| Compound | Symmetry | Case | Functional | c-axis κl at T = 300 K obtained by solving the BTE at the HSE06 level [W/m-K] |
|---|---|---|---|---|
| Ba3Sc2S6 | R-3c | temperature: 300 | HSE06 | 3.10 |
| CaPbZr2O6 | Pmc21 | temperature: 300 | HSE06 | 1.69 |
| Ca2LaAgF8 | I4/mmm | temperature: 300 | HSE06 | 2.13 |
| Ag2CuSbS4 | I-4 | temperature: 300 | HSE06 | 0.81 |